Na2BeI4 in I-42m
functional: r²SCAN+rVV10
magnetic moment: 0.00 μB/formula unit

Fe1 Nb1 S2 Te2 in P-6m2, hexagonal
functional: SCAN
remark: another spin order may be lower
magnetic moment: 2.8 μB/formula unit

Mn1 Pd1 Si1 in P-62m, hexagonal
functional: PBE
remark: other calculations of this phase find no net moment
magnetic moment: 2.56 μB/formula unit

N2 Ni1 Th1 in P4/mmm, tetragonal
functional: r²SCAN
magnetic moment: 0.00 μB/formula unit

Rb1 S8 Sc5 in C2/m, monoclinic
functional: r²SCAN
magnetic moment: 0.00 μB/formula unit

silver indium molybdate in C2, monoclinic
functional: r²SCAN
magnetic moment: 0.01 μB/formula unit

Al1 Ga1 Ir1 Li1 in F-43m, cubic
functional: r²SCAN
magnetic moment: 0.00 μB/formula unit

C2 Cu1 Hf3 in P6<sub>3</sub>/mmc, hexagonal
functional: r²SCAN
magnetic moment: 0.00 μB/formula unit

Mn31NbN32 in I4/mmm
functional: r²SCAN
magnetic moment: 4.12 μB/formula unit

manganese silicon nitride in R-3m, rhombohedral
functional: PBEsol+SOC
remark: not the ground state
magnetic moment: 0.00 μB/formula unit

Cu2 Ga1 Ge1 in P2<sub>1</sub>, monoclinic
functional: r²SCAN
magnetic moment: 0.00 μB/formula unit

B3 Bi1 S6 in P6<sub>3</sub>/m, hexagonal
functional: r²SCAN
magnetic moment: 0.00 μB/formula unit

Mo2 Nb3 O14 Rb1 in Imm2, orthorhombic
functional: HSE06
magnetic moment: 0.00 μB/formula unit

Hg3 S2 Te1 in Cc, monoclinic
functional: r²SCAN+rVV10
magnetic moment: 0.00 μB/formula unit

matlockite-type barium chloride fluoride in P4/nmm, tetragonal
functional: PBE0
magnetic moment: 0.00 μB/formula unit

Ba3 Mo1 N4 in Pbca, orthorhombic
functional: HSE06
magnetic moment: 0.00 μB/formula unit